Compound & Space group & Case & Functional & Result & experiment \\
\hline
Fe3Sn2 & R-3m, no. 166 & ε_[0001] = +1%, uniaxial & PBEsol+DMFT & Sommerfeld coefficient γ 122.30 mJ/(mol K²) & - \\
TlIn3S5 & C2/m, no. 12 & - & r2SCAN meta-GGA & phonon contribution to the entropy (T = 50 K) 63.0 J/(mol K); phonon contribution to the entropy (T = 100 K) 137.7 J/(mol K); phonon contribution to the entropy (T = 200 K) 254.7 J/(mol K); phonon contribution to the entropy (T = 298 K) 335.7 J/(mol K); phonon contribution to the entropy (T = 600 K) 486.9 J/(mol K); phonon contribution to the entropy (T = 1000 K) 600.3 J/(mol K) & - \\
MgCu2WN4 & I-42m, no. 121 & uniaxial strain ∥ [100]: +3%, transverse dimensions constant & PBEsol+DMFT & Sommerfeld coefficient γ 10.960 mJ/(mol K²) & - \\
SrNi4O8 & R-3m, no. 166 & - & harmonic phonons (r2SCAN+U, with PBEsol+U's Born charges) & phonon entropy at 298 K calculated with r²SCAN+U 199 J/(mol K); harmonic lattice specific heat at T = 298 K at the r²SCAN+U level 229 J/(mol K); minimum phonon frequency over cell-doubling q-points calculated with r2SCAN+U (negative values indicate imaginary modes) 46 cm-1; r2SCAN+U top-to-bottom frequency ratio of the first phonon gap (1 if gapless) 1; ω_max(Γ) (r2SCAN+U, no LO-TO splitting) 653 cm-1; largest imaginary phonon frequency (r2SCAN+U, reported as negative, 0 if none) 0 cm-1 & - \\
body-centered cubic vanadium metal (V) & - & - & PBEsol+DMFT & Sommerfeld coefficient γ 5.309 mJ/(mol K²) & Sommerfeld coefficient = 9.3 mJ/(mol K²) (low-temperature heat capacity) \\
TaW6Mo & P4/mmm, no. 123 & - & r2SCAN meta-GGA & ΔE_hull 10 meV per atom; atomisation energy per atom 7.73 eV/atom; DOS(EF) 0.34 per eV per atom; bare electronic specific heat coefficient γ 6.32 mJ/(mol K²); D_calc 17.8 g/cc; ΔHf (incl. SOC) -0.053 eV/atom & - \\
Ba2ScSnTe5 & Cmc21 & - & r2SCAN+rVV10 & ΔE_hull 54 meV per atom; atomisation energy per atom 4.11 eV/atom; DOS(EF) 0.29 per eV per atom; bare electronic specific heat coefficient γ 6.03 mJ/(mol K²); D_calc 5.63 g/cc; ΔHf (incl. SOC) -1.366 eV/atom & - \\
half-Heusler NbCoSb & - & - & r2SCAN, harmonic, at constant volume & isochoric heat capacity at 298 K from r2SCAN harmonic lattice dynamics 71.1 J/(mol K) & - \\
Sc2PS & P4/mmm, no. 123 & - & DFT (PBEsol) & average linear CTE at room temperature 10.45 ×10⁻⁶ K⁻¹; overall Grueneisen parameter (T = 300 K) 1.608; isobaric heat capacity at room temperature 90.52 J/(mol K); S(298.15 K) 94.88 J/(mol K) & - \\
pentavanadium octasulfide (V5S8) & C2/m, no. 12 & - & r2SCAN meta-GGA & isochoric heat capacity CV at T = 50 K 36 J/(mol K); isochoric heat capacity CV at T = 100 K 131 J/(mol K); isochoric heat capacity CV at T = 200 K 246 J/(mol K); isochoric heat capacity CV at T = 298 K 285 J/(mol K); isochoric heat capacity CV at T = 600 K 313 J/(mol K); isochoric heat capacity CV at T = 1000 K 320 J/(mol K) & - \\
TiTaC2 & P4/mmm & - & r2SCAN meta-GGA & ΔE_hull 0.0 meV per atom; atomisation energy per atom 7.87 eV/atom; DOS(EF) 0.29 per eV per atom; bare electronic specific heat coefficient γ 2.68 mJ/(mol K²); D_calc 9.85 g/cc; ΔHf (incl. SOC) -0.901 eV/atom & - \\
V12IrGe3 & Pmmm, no. 47 & - & r2SCAN meta-GGA & ΔE_hull 4 meV per atom; atomisation energy per atom 5.10 eV/atom; DOS(EF) 1.06 per eV per atom; bare electronic specific heat coefficient γ 40.0 mJ/(mol K²); D_calc 7.97 g/cc; ΔHf (incl. SOC) -0.428 eV/atom & - \\